Calculated properties

According to DFT-r2SCAN, cubic YPd$_6$O$_8$ (No. 225) has a net magnetization of 0.05 μB/atom.
At the DFT-r2SCAN level, tetragonal Pt$_2$Be$_2$In (No. 139) shows a net magnetization of 0.00 μB/atom.